* I4/mmm Nd2O2Te(101) on P63/mmc MoTe2(0001): r2SCAN+rVV10 work of interfacial separation 0.460 J/m², shortest film–substrate distance 3.41 Å, interfacial dipole energy -1.06 eV
* CaS (100)/Pb2O3 (10-1) interface: r2SCAN+rVV10 work of interfacial separation 0.700 J/m², shortest film–substrate distance 2.28 Å, interfacial dipole energy -0.557 eV